First-principles data

According to r2SCAN, BaMgGe (space group P4/nmm, #129) has a volume of the unit cell (6 atoms) of 172.6 Å³ and a volume per atom of 28.77 Å³.
At the MACE-MPA-0 (machine-learned potential) level, Hf₄ZrTi₃O₄ (space group Cm, #8) shows a unit-cell volume of 344.4 Å³ and a number of formula units Z of 2.
According to RPBE, Pb₂SeTe (space group P3m1, #156) has a conventional cell volume of 173.0 Å³ and a number of formula units Z of 1.
According to TM, Ti₂PtPdGa₂ (space group P6̄m2, #187) has a unit cell volume of 90.28 Å³, a number of formula units Z of 1 and a volume per atom of 15.05 Å³.
At the r²SCAN+D3(BJ) level, Pt₂S₃Te (space group P1̄, #2) shows a cell volume V of 249.1 Å³, a number of atoms in the cell of 12 and a volume per atom of 20.76 Å³.
According to SevenNet-l3i5 (machine-learned potential), BaB₆ (space group Pm3̄m, #221) has a unit cell volume of 78.31 Å³, a number of atoms in the cell of 7 and a volume per atom of 11.19 Å³.
At the HSE06 level, Zn2SiS4 (space group I-42m) shows a conventional cell volume (14 atoms) of 295.1 Å³ and a volume per atom of 21.08 Å³.
According to r²SCAN+rVV10, Ta3WTe2S6 (space group Imm2) has a unit cell volume of 510.0 Å³, a number of formula units Z of 2 and a volume per atom of 21.25 Å³.
At the optB86b-vdW level, CaPdAg₄ (space group F4̄3m, #216) shows a unit cell volume of 457.0 Å³, a number of atoms in the cell of 24 and a volume per atom of 19.04 Å³.
According to MACE-MPA-0 (machine-learned potential), MoGe₂ (space group P6₂22, #180) has a unit cell volume (Z = 3) of 138.8 Å³ and a volume per atom of 15.42 Å³.
According to rev-vdW-DF2, Ti₂SnSe₆ (space group C2/m, #12) has a unit-cell volume of 430.8 Å³ and a number of formula units Z of 2.
At the HSE12s level, ZrNi₂B₂ (space group I4/mmm, #139) shows a unit cell volume of 101.5 Å³ and a number of atoms in the cell of 10.
According to LDA, Hf₂Ni (space group I4/mcm, #140) has a unit cell volume of 198.5 Å³ and a number of formula units Z of 4.
According to r²SCAN+D3(BJ)-ATM, Ag₂ZrTeO₆ (space group R3, #146) has a conventional cell volume (hexagonal axes) of 413.7 Å³ and a number of atoms in the cell of 30.
According to PET-OMat-S (machine-learned potential), Li3AgH4S4 (space group P2) has a unit cell volume (12 atoms) of 198.9 Å³.
At the PBEsol level, AgPbAs (space group P4₂/mmc, #131) shows a unit cell volume of 163.9 Å³ and a number of atoms in the cell of 6.
According to r2SCAN, EuFeOSe (space group P4/nmm, #129) has a unit-cell volume (Z = 2) of 142.4 Å³ and a volume per atom of 17.80 Å³.
At the r²SCAN+rVV10 level, TiRuSi (space group Pnma, #62) shows a volume of the conventional unit cell of 171.8 Å³ and a number of formula units Z of 4.
According to r2SCAN, Sc₃Ag₃Te₂Se₄ (space group C2/m, #12) has a unit-cell volume (Z = 2) of 562.1 Å³.
According to PBEsol, NiMo₃Al₂B₄ (space group Cm, #8) has a volume of the conventional unit cell (20 atoms) of 213.8 Å³.
At the SevenNet-l3i5+D3(BJ) (machine-learned potential) level, Sc₂GaN₃ (space group I4/mmm, #139) shows a unit cell volume (12 atoms) of 129.5 Å³.
According to PBEsol, FeCoPd5 (space group R3m) has a cell volume V (hexagonal axes) of 287.8 Å³, a number of formula units Z of 3 and a volume per atom of 13.71 Å³.
At the r²SCAN+D3(BJ) level, Bi₄S₂TeSeCl₄ (space group Cm, #8) shows a unit cell volume (24 atoms) of 714.0 Å³ and a volume per atom of 29.75 Å³.
According to rev-vdW-DF2, Ge₄SnS₄Te (space group R3m, #160) has a unit-cell volume (hexagonal axes, 30 atoms) of 705.5 Å³.
At the PBE level, orthorhombic NdFeO₃ shows a cell volume V (20 atoms) of 242.6 Å³ and a volume per atom of 12.13 Å³.
According to PBE, zinc-blende BeSe (space group F-43m) has a volume of the conventional unit cell (Z = 4) of 138.9 Å³.
According to PBEsol, RuIr₃Ga₄ (space group Im3̄m, #229) has a cell volume V of 218.0 Å³ and a number of atoms in the cell of 16.
According to PBEsol, Sc₂Nb₂Al₃ (space group P6/mmm, #191) has a unit-cell volume (7 atoms) of 124.6 Å³.
At the rVV10 level, WSeTe (space group P3̄m1, #164) shows a conventional cell volume (6 atoms) of 144.2 Å³.
According to PET-MAD-S 1.6 (machine-learned potential), ScPdSi (space group P6̄m2, #187) has a unit cell volume (Z = 2) of 99.49 Å³.
According to AM05, δ-YH₂ has a cell volume of 137.3 Å³ and a number of atoms in the cell of 12.
At the PBEsol level, YPd (space group Cmcm, #63) shows a unit cell volume (8 atoms) of 172.9 Å³.